Calculated properties

At the HSE06 + spin-orbit coupling level, GeRuSe (No. 31) shows an a-axis electrical conductivity per relaxation time σ/τ of the undoped material at 600 K of 0.00020 ×10¹⁸ per Ω m s, an a-axis electrical conductivity per relaxation time σ/τ of the undoped material at 900 K of 0.017 ×10¹⁸ per Ω m s, a σbb/τ at zero doping and T = 600 K of 0.00023 ×10¹⁸ per Ω m s, a σbb/τ at zero doping and T = 900 K of 0.018 ×10¹⁸ per Ω m s, an intrinsic σ/τ along c at 600 K of 0.00017 ×10¹⁸ per Ω m s and an intrinsic σ/τ along c at 900 K of 0.013 ×10¹⁸ per Ω m s.
According to HSE06 + spin-orbit coupling, 1T-TiSe₂ has a 300 K conductivity-to-relaxation-time ratio (undoped) of 24 ×10¹⁸ per Ω m s, a 600 K conductivity-to-relaxation-time ratio (undoped) of 28 ×10¹⁸ per Ω m s and a 900 K conductivity-to-relaxation-time ratio (undoped) of 34 ×10¹⁸ per Ω m s.
According to r²SCAN + spin-orbit coupling, AuO (No. 15) (remark: The undoped crystal's own electrons and holes change the coefficient by 10 μV/K or more up to 10²⁰ per cm³ at 300 K, up to 10²¹ at 600 K and up to 10²¹ at 900 K, and the second set's often at heavier doping and lower temperature too. Those values, of which some even have their sign reversed, hang on the overlap, and on giving electrons and holes the same relaxation time. r2SCAN can close a real gap. HSE06 gives these bands a gap of 0.08 eV) has a conductivity-to-relaxation-time ratio (undoped, most conductive direction, 300 K) of 77 ×10¹⁸ per Ω m s, a conductivity-to-relaxation-time ratio (undoped, most conductive direction, 600 K) of 97 ×10¹⁸ per Ω m s, a conductivity-to-relaxation-time ratio (undoped, most conductive direction, 900 K) of 120 ×10¹⁸ per Ω m s, a second-largest eigenvalue of the σ/τ tensor at zero doping and 300 K of 27 ×10¹⁸ per Ω m s, a second-largest eigenvalue of the σ/τ tensor at zero doping and 600 K of 30 ×10¹⁸ per Ω m s and a second-largest eigenvalue of the σ/τ tensor at zero doping and 900 K of 33 ×10¹⁸ per Ω m s.
According to HSE06 + spin-orbit coupling, In₂Te₃ (No. 9) has a 600 K conductivity-to-relaxation-time ratio (undoped) of 0.00012 ×10¹⁸ per Ω m s and a 900 K conductivity-to-relaxation-time ratio (undoped) of 0.0060 ×10¹⁸ per Ω m s.
At the HSE06 + spin-orbit coupling level, Al₂SrBa₂As₄ (No. 12) shows a conductivity-to-relaxation-time ratio (undoped, most conductive direction, 600 K) of 0.0070 ×10¹⁸ per Ω m s, a conductivity-to-relaxation-time ratio (undoped, most conductive direction, 900 K) of 0.16 ×10¹⁸ per Ω m s, a second-largest eigenvalue of the σ/τ tensor at zero doping and 600 K of 0.0032 ×10¹⁸ per Ω m s, a second-largest eigenvalue of the σ/τ tensor at zero doping and 900 K of 0.063 ×10¹⁸ per Ω m s, a smallest eigenvalue of the σ/τ tensor at zero doping and 600 K of 0.0013 ×10¹⁸ per Ω m s and a smallest eigenvalue of the σ/τ tensor at zero doping and 900 K of 0.024 ×10¹⁸ per Ω m s.
At the r²SCAN + spin-orbit coupling level, CdCu₂GeTeS₃ (No. 8) (remark: The undoped crystal's own electrons and holes change the coefficient by 10 μV/K or more up to 10¹⁸ per cm³ at 600 K and up to 10¹⁹ at 900 K, and the second set's often at heavier doping and lower temperature too. Those values, of which some even have their sign reversed, hang on the gap, and on giving electrons and holes the same relaxation time. r2SCAN usually makes a gap too narrow. HSE06 gives these bands a gap of 1.17 eV) shows a conductivity-to-relaxation-time ratio (undoped, most conductive direction, 300 K) of 0.00013 ×10¹⁸ per Ω m s, a conductivity-to-relaxation-time ratio (undoped, most conductive direction, 600 K) of 0.046 ×10¹⁸ per Ω m s, a conductivity-to-relaxation-time ratio (undoped, most conductive direction, 900 K) of 0.43 ×10¹⁸ per Ω m s, a second-largest eigenvalue of the σ/τ tensor at zero doping and 300 K of 0.00012 ×10¹⁸ per Ω m s, a second-largest eigenvalue of the σ/τ tensor at zero doping and 600 K of 0.044 ×10¹⁸ per Ω m s and a second-largest eigenvalue of the σ/τ tensor at zero doping and 900 K of 0.39 ×10¹⁸ per Ω m s.
At the HSE06 + spin-orbit coupling level, chalcopyrite SnZnAs₂ (No. 122) shows a 600 K conductivity-to-relaxation-time ratio (undoped) of 0.0030 ×10¹⁸ per Ω m s and a 900 K conductivity-to-relaxation-time ratio (undoped) of 0.054 ×10¹⁸ per Ω m s.
At the r²SCAN + spin-orbit coupling level, Ca₅Si₃ (No. 140) (remark: The undoped crystal's own electrons and holes change the coefficient by 10 μV/K or more up to 10²¹ per cm³ at 300 K, up to 10²¹ at 600 K and up to 10²¹ at 900 K, and the second set's often at heavier doping and lower temperature too. Those values, of which some even have their sign reversed, hang on the overlap, and on giving electrons and holes the same relaxation time. r2SCAN can close a real gap. HSE06 gives these bands no gap) shows a 300 K conductivity-to-relaxation-time ratio (undoped) of 14 ×10¹⁸ per Ω m s, a 600 K conductivity-to-relaxation-time ratio (undoped) of 19 ×10¹⁸ per Ω m s and a 900 K conductivity-to-relaxation-time ratio (undoped) of 25 ×10¹⁸ per Ω m s.
According to r²SCAN + spin-orbit coupling, AgAlTeS (I212121) has a 900 K conductivity-to-relaxation-time ratio (undoped) of 0.00064 ×10¹⁸ per Ω m s.
According to r²SCAN + spin-orbit coupling, Ba4SbPO (I4mm) (remark: The undoped crystal's own electrons and holes change the coefficient by 10 μV/K or more up to 10¹⁸ per cm³ at 900 K, and the second set's often at heavier doping and lower temperature too. Those values hang on the gap, and on giving electrons and holes the same relaxation time. r2SCAN usually makes a gap too narrow. HSE06 gives these bands a gap of 1.07 eV) has a 600 K conductivity-to-relaxation-time ratio (undoped) of 0.00096 ×10¹⁸ per Ω m s and a 900 K conductivity-to-relaxation-time ratio (undoped) of 0.025 ×10¹⁸ per Ω m s.
According to r²SCAN + spin-orbit coupling, Cu4SiP8 (I41/a) (remark: The undoped crystal's own electrons and holes change the coefficient by 10 μV/K or more up to 10¹⁸ per cm³ at 900 K, and the second set's often at heavier doping and lower temperature too. Those values hang on the gap, and on giving electrons and holes the same relaxation time. r2SCAN usually makes a gap too narrow. HSE06 gives these bands a gap of 1.91 eV) has an a-axis electrical conductivity per relaxation time σ/τ of the undoped material at 900 K of 0.0035 ×10¹⁸ per Ω m s and an intrinsic σ/τ along c at 900 K of 0.0034 ×10¹⁸ per Ω m s.
According to r²SCAN + spin-orbit coupling, Cs2Te2 (Pbam) (remark: The undoped crystal's own electrons and holes change the coefficient by 10 μV/K or more up to 10¹⁸ per cm³ at 900 K, and the second set's often at heavier doping and lower temperature too. Those values hang on the gap, and on giving electrons and holes the same relaxation time. r2SCAN usually makes a gap too narrow. HSE06 gives these bands a gap of 1.74 eV) has a 600 K conductivity-to-relaxation-time ratio (undoped) of 3.2e-05 ×10¹⁸ per Ω m s and a 900 K conductivity-to-relaxation-time ratio (undoped) of 0.0034 ×10¹⁸ per Ω m s.
According to r²SCAN + spin-orbit coupling, Au₇P₁₀I (No. 162) (remark: The undoped crystal's own electrons and holes change the coefficient by 10 μV/K or more up to 10¹⁸ per cm³ at 600 K and up to 10¹⁹ at 900 K, and the second set's often at heavier doping and lower temperature too. Those values, of which some even have their sign reversed, hang on the gap, and on giving electrons and holes the same relaxation time. r2SCAN usually makes a gap too narrow. HSE06 gives these bands a gap of 0.83 eV) has a 300 K conductivity-to-relaxation-time ratio (undoped) of 5.6e-05 ×10¹⁸ per Ω m s, a 600 K conductivity-to-relaxation-time ratio (undoped) of 0.036 ×10¹⁸ per Ω m s and a 900 K conductivity-to-relaxation-time ratio (undoped) of 0.38 ×10¹⁸ per Ω m s.
At the HSE06 + spin-orbit coupling level, Au₂P₃ (No. 12) shows a conductivity-to-relaxation-time ratio (undoped, most conductive direction, 300 K) of 7.0 ×10¹⁸ per Ω m s, a conductivity-to-relaxation-time ratio (undoped, most conductive direction, 600 K) of 11 ×10¹⁸ per Ω m s, a conductivity-to-relaxation-time ratio (undoped, most conductive direction, 900 K) of 16 ×10¹⁸ per Ω m s, a second-largest eigenvalue of the σ/τ tensor at zero doping and 300 K of 1.9 ×10¹⁸ per Ω m s, a second-largest eigenvalue of the σ/τ tensor at zero doping and 600 K of 3.2 ×10¹⁸ per Ω m s and a second-largest eigenvalue of the σ/τ tensor at zero doping and 900 K of 4.9 ×10¹⁸ per Ω m s.
According to HSE06 + spin-orbit coupling, BaIn2 (Imma) has an intrinsic σ/τ along c at room temperature of 80 ×10¹⁸ per Ω m s, an intrinsic σ/τ along c at 600 K of 80 ×10¹⁸ per Ω m s and an intrinsic σ/τ along c at 900 K of 81 ×10¹⁸ per Ω m s.
According to r²SCAN + spin-orbit coupling, Bi₂Pb₂Se₅ (No. 164) (remark: The undoped crystal's own electrons and holes change the coefficient by 10 μV/K or more up to 10¹⁸ per cm³ at 300 K, up to 10¹⁹ at 600 K and up to 10²⁰ at 900 K, and the second set's often at heavier doping and lower temperature too. Those values hang on the gap, and on giving electrons and holes the same relaxation time. r2SCAN usually makes a gap too narrow. HSE06 gives these bands a gap of 0.30 eV) has an a-axis electrical conductivity per relaxation time σ/τ of the undoped material at room temperature of 0.029 ×10¹⁸ per Ω m s, an a-axis electrical conductivity per relaxation time σ/τ of the undoped material at 600 K of 0.55 ×10¹⁸ per Ω m s, an a-axis electrical conductivity per relaxation time σ/τ of the undoped material at 900 K of 2.0 ×10¹⁸ per Ω m s, an intrinsic σ/τ along c at room temperature of 0.0095 ×10¹⁸ per Ω m s, an intrinsic σ/τ along c at 600 K of 0.19 ×10¹⁸ per Ω m s and an intrinsic σ/τ along c at 900 K of 0.71 ×10¹⁸ per Ω m s.
At the HSE06 + spin-orbit coupling level, Mo₃WSe₄S₄ (No. 156) shows a 600 K conductivity-to-relaxation-time ratio (undoped) of 0.00085 ×10¹⁸ per Ω m s and a 900 K conductivity-to-relaxation-time ratio (undoped) of 0.026 ×10¹⁸ per Ω m s.
According to r²SCAN + spin-orbit coupling, SbTeI (C2/m) (remark: The undoped crystal's own electrons and holes change the coefficient by 10 μV/K or more up to 10¹⁹ per cm³ at 900 K, and the second set's often at heavier doping and lower temperature too. Those values hang on the gap, and on giving electrons and holes the same relaxation time. r2SCAN usually makes a gap too narrow. HSE06 gives these bands a gap of 1.04 eV) has a conductivity-to-relaxation-time ratio (undoped, most conductive direction, 600 K) of 0.0041 ×10¹⁸ per Ω m s, a conductivity-to-relaxation-time ratio (undoped, most conductive direction, 900 K) of 0.099 ×10¹⁸ per Ω m s, a second-largest eigenvalue of the σ/τ tensor at zero doping and 600 K of 0.0028 ×10¹⁸ per Ω m s, a second-largest eigenvalue of the σ/τ tensor at zero doping and 900 K of 0.063 ×10¹⁸ per Ω m s, a smallest eigenvalue of the σ/τ tensor at zero doping and 600 K of 0.0012 ×10¹⁸ per Ω m s and a smallest eigenvalue of the σ/τ tensor at zero doping and 900 K of 0.032 ×10¹⁸ per Ω m s.
According to r²SCAN + spin-orbit coupling, Cu2InAlSeS3 (P1) (remark: The undoped crystal's own electrons and holes change the coefficient by 10 μV/K or more up to 10¹⁸ per cm³ at 900 K, and the second set's often at heavier doping and lower temperature too. Those values hang on the gap, and on giving electrons and holes the same relaxation time. r2SCAN usually makes a gap too narrow. HSE06 gives these bands a gap of 1.87 eV) has a conductivity-to-relaxation-time ratio (undoped, most conductive direction, 600 K) of 0.00033 ×10¹⁸ per Ω m s, a conductivity-to-relaxation-time ratio (undoped, most conductive direction, 900 K) of 0.017 ×10¹⁸ per Ω m s, a second-largest eigenvalue of the σ/τ tensor at zero doping and 600 K of 0.00030 ×10¹⁸ per Ω m s, a second-largest eigenvalue of the σ/τ tensor at zero doping and 900 K of 0.017 ×10¹⁸ per Ω m s, a smallest eigenvalue of the σ/τ tensor at zero doping and 600 K of 0.00027 ×10¹⁸ per Ω m s and a smallest eigenvalue of the σ/τ tensor at zero doping and 900 K of 0.015 ×10¹⁸ per Ω m s.
At the r²SCAN + spin-orbit coupling level, CuMgInTe3 (Cm) (remark: The undoped crystal's own electrons and holes change the coefficient by 10 μV/K or more up to 10¹⁸ per cm³ at 900 K, and the second set's often at heavier doping and lower temperature too. Those values hang on the gap, and on giving electrons and holes the same relaxation time. r2SCAN usually makes a gap too narrow. HSE06 gives these bands a gap of 1.24 eV) shows a conductivity-to-relaxation-time ratio (undoped, most conductive direction, 600 K) of 0.0027 ×10¹⁸ per Ω m s, a conductivity-to-relaxation-time ratio (undoped, most conductive direction, 900 K) of 0.073 ×10¹⁸ per Ω m s, a second-largest eigenvalue of the σ/τ tensor at zero doping and 600 K of 0.0018 ×10¹⁸ per Ω m s, a second-largest eigenvalue of the σ/τ tensor at zero doping and 900 K of 0.042 ×10¹⁸ per Ω m s, a smallest eigenvalue of the σ/τ tensor at zero doping and 600 K of 0.0013 ×10¹⁸ per Ω m s and a smallest eigenvalue of the σ/τ tensor at zero doping and 900 K of 0.029 ×10¹⁸ per Ω m s.
According to r²SCAN + spin-orbit coupling, Ag₂SrGeSe₂S₂ (No. 5) (remark: The undoped crystal's own electrons and holes change the coefficient by 10 μV/K or more up to 10¹⁸ per cm³ at 900 K, and the second set's often at heavier doping and lower temperature too. Those values hang on the gap, and on giving electrons and holes the same relaxation time. r2SCAN usually makes a gap too narrow. HSE06 gives these bands a gap of 1.09 eV) has a conductivity-to-relaxation-time ratio (undoped, most conductive direction, 300 K) of 1.2e-05 ×10¹⁸ per Ω m s, a conductivity-to-relaxation-time ratio (undoped, most conductive direction, 600 K) of 0.011 ×10¹⁸ per Ω m s, a conductivity-to-relaxation-time ratio (undoped, most conductive direction, 900 K) of 0.15 ×10¹⁸ per Ω m s, a second-largest eigenvalue of the σ/τ tensor at zero doping and 300 K of 9.6e-06 ×10¹⁸ per Ω m s, a second-largest eigenvalue of the σ/τ tensor at zero doping and 600 K of 0.0094 ×10¹⁸ per Ω m s and a second-largest eigenvalue of the σ/τ tensor at zero doping and 900 K of 0.12 ×10¹⁸ per Ω m s.
According to r²SCAN + spin-orbit coupling, AuLaBaTe₂S (No. 63) (remark: The undoped crystal's own electrons and holes change the coefficient by 10 μV/K or more up to 10¹⁸ per cm³ at 900 K, and the second set's often at heavier doping and lower temperature too. Those values hang on the gap, and on giving electrons and holes the same relaxation time. r2SCAN usually makes a gap too narrow) has an a-axis electrical conductivity per relaxation time σ/τ of the undoped material at 600 K of 0.00028 ×10¹⁸ per Ω m s, an a-axis electrical conductivity per relaxation time σ/τ of the undoped material at 900 K of 0.015 ×10¹⁸ per Ω m s, a σbb/τ at zero doping and T = 600 K of 0.00015 ×10¹⁸ per Ω m s, a σbb/τ at zero doping and T = 900 K of 0.0084 ×10¹⁸ per Ω m s, an intrinsic σ/τ along c at 600 K of 9.4e-05 ×10¹⁸ per Ω m s and an intrinsic σ/τ along c at 900 K of 0.0054 ×10¹⁸ per Ω m s.
At the HSE06 + spin-orbit coupling level, BaSi2P2 (P42mc) shows an a-axis electrical conductivity per relaxation time σ/τ of the undoped material at 900 K of 0.0021 ×10¹⁸ per Ω m s and an intrinsic σ/τ along c at 900 K of 0.0015 ×10¹⁸ per Ω m s.
At the r²SCAN + spin-orbit coupling level, Y₄N₂Se₂S (No. 12) shows a conductivity-to-relaxation-time ratio (undoped, most conductive direction, 900 K) of 0.00024 ×10¹⁸ per Ω m s, a second-largest eigenvalue of the σ/τ tensor at zero doping and 900 K of 0.00014 ×10¹⁸ per Ω m s and a smallest eigenvalue of the σ/τ tensor at zero doping and 900 K of 5.4e-05 ×10¹⁸ per Ω m s.
At the HSE06 + spin-orbit coupling level, Ag2HgSnTeS3 (Cm) shows a conductivity-to-relaxation-time ratio (undoped, most conductive direction, 600 K) of 0.011 ×10¹⁸ per Ω m s, a conductivity-to-relaxation-time ratio (undoped, most conductive direction, 900 K) of 0.17 ×10¹⁸ per Ω m s, a second-largest eigenvalue of the σ/τ tensor at zero doping and 600 K of 0.0091 ×10¹⁸ per Ω m s, a second-largest eigenvalue of the σ/τ tensor at zero doping and 900 K of 0.14 ×10¹⁸ per Ω m s, a smallest eigenvalue of the σ/τ tensor at zero doping and 600 K of 0.0074 ×10¹⁸ per Ω m s and a smallest eigenvalue of the σ/τ tensor at zero doping and 900 K of 0.11 ×10¹⁸ per Ω m s.
At the r²SCAN + spin-orbit coupling level, Nb₃S₅ (No. 1) (remark: The undoped crystal's own electrons and holes change the coefficient by 10 μV/K or more up to 10²⁰ per cm³ at 300 K, up to 10²⁰ at 600 K and up to 10²¹ at 900 K, and the second set's often at heavier doping and lower temperature too. Those values hang on the overlap, and on giving electrons and holes the same relaxation time. r2SCAN can close a real gap. HSE06 gives these bands no gap) shows a conductivity-to-relaxation-time ratio (undoped, most conductive direction, 300 K) of 5.9 ×10¹⁸ per Ω m s, a conductivity-to-relaxation-time ratio (undoped, most conductive direction, 600 K) of 11 ×10¹⁸ per Ω m s, a conductivity-to-relaxation-time ratio (undoped, most conductive direction, 900 K) of 17 ×10¹⁸ per Ω m s, a second-largest eigenvalue of the σ/τ tensor at zero doping and 300 K of 4.6 ×10¹⁸ per Ω m s, a second-largest eigenvalue of the σ/τ tensor at zero doping and 600 K of 8.2 ×10¹⁸ per Ω m s and a second-largest eigenvalue of the σ/τ tensor at zero doping and 900 K of 12 ×10¹⁸ per Ω m s.
At the r²SCAN + spin-orbit coupling level, Ga₃CuP₂Se₂ (No. 115) (remark: The undoped crystal's own electrons and holes change the coefficient by 10 μV/K or more up to 10¹⁹ per cm³ at 900 K, and the second set's often at heavier doping and lower temperature too. Those values hang on the gap, and on giving electrons and holes the same relaxation time. r2SCAN usually makes a gap too narrow. HSE06 gives these bands a gap of 1.53 eV) shows a 600 K conductivity-to-relaxation-time ratio (undoped) of 0.0020 ×10¹⁸ per Ω m s and a 900 K conductivity-to-relaxation-time ratio (undoped) of 0.062 ×10¹⁸ per Ω m s.
At the r²SCAN + spin-orbit coupling level, BiOSe (I4/mmm) (remark: The undoped crystal's own electrons and holes change the coefficient by 10 μV/K or more up to 10¹⁹ per cm³ at 600 K and up to 10²⁰ at 900 K, and the second set's often at heavier doping and lower temperature too. Those values, of which some even have their sign reversed, hang on the gap, and on giving electrons and holes the same relaxation time. r2SCAN usually makes a gap too narrow. HSE06 gives these bands a gap of 0.86 eV) shows an a-axis electrical conductivity per relaxation time σ/τ of the undoped material at room temperature of 0.00057 ×10¹⁸ per Ω m s, an a-axis electrical conductivity per relaxation time σ/τ of the undoped material at 600 K of 0.22 ×10¹⁸ per Ω m s, an a-axis electrical conductivity per relaxation time σ/τ of the undoped material at 900 K of 2.0 ×10¹⁸ per Ω m s, an intrinsic σ/τ along c at room temperature of 0.00012 ×10¹⁸ per Ω m s, an intrinsic σ/τ along c at 600 K of 0.058 ×10¹⁸ per Ω m s and an intrinsic σ/τ along c at 900 K of 0.58 ×10¹⁸ per Ω m s.
At the HSE06 + spin-orbit coupling level, Sc₂Se₃ (No. 148) shows an a-axis electrical conductivity per relaxation time σ/τ of the undoped material at 900 K of 0.00046 ×10¹⁸ per Ω m s and an intrinsic σ/τ along c at 900 K of 0.00019 ×10¹⁸ per Ω m s.
At the HSE06 + spin-orbit coupling level, Sr2ZnSbN (P21/m) shows a 600 K conductivity-to-relaxation-time ratio (undoped) of 0.00061 ×10¹⁸ per Ω m s and a 900 K conductivity-to-relaxation-time ratio (undoped) of 0.028 ×10¹⁸ per Ω m s.
According to r²SCAN + spin-orbit coupling, OsNa₂O₄ (No. 189) (remark: The undoped crystal's own electrons and holes change the coefficient by 10 μV/K or more up to 10¹⁹ per cm³ at 600 K and up to 10²⁰ at 900 K, and the second set's often at heavier doping and lower temperature too. Those values hang on the gap, and on giving electrons and holes the same relaxation time. r2SCAN usually makes a gap too narrow. HSE06 gives these bands a gap of 1.79 eV) has an a-axis electrical conductivity per relaxation time σ/τ of the undoped material at room temperature of 3.5e-05 ×10¹⁸ per Ω m s, an a-axis electrical conductivity per relaxation time σ/τ of the undoped material at 600 K of 0.0088 ×10¹⁸ per Ω m s, an a-axis electrical conductivity per relaxation time σ/τ of the undoped material at 900 K of 0.061 ×10¹⁸ per Ω m s, an intrinsic σ/τ along c at room temperature of 0.0014 ×10¹⁸ per Ω m s, an intrinsic σ/τ along c at 600 K of 0.56 ×10¹⁸ per Ω m s and an intrinsic σ/τ along c at 900 K of 4.8 ×10¹⁸ per Ω m s.
At the r²SCAN + spin-orbit coupling level, TaAlS₄ (No. 10) (remark: The undoped crystal's own electrons and holes change the coefficient by 10 μV/K or more up to 10¹⁸ per cm³ at 300 K, up to 10²⁰ at 600 K and up to 10²⁰ at 900 K, and the second set's often at heavier doping and lower temperature too. Those values, of which some even have their sign reversed, hang on the gap, and on giving electrons and holes the same relaxation time. r2SCAN usually makes a gap too narrow. HSE06 gives these bands a gap of 0.55 eV) shows a smallest eigenvalue of the σ/τ tensor at zero doping and 300 K of 0.021 ×10¹⁸ per Ω m s, a smallest eigenvalue of the σ/τ tensor at zero doping and 600 K of 0.47 ×10¹⁸ per Ω m s and a smallest eigenvalue of the σ/τ tensor at zero doping and 900 K of 1.7 ×10¹⁸ per Ω m s.